Computed values

Within G0W0@r2SCAN+U with spin-orbit coupling, rhombohedral In$_3$VO$_6$ [R-3] (start: r²SCAN+U) is found to have a CBM spin splitting (G0W0+SOC, r²SCAN+U starting point) of 0.09 eV.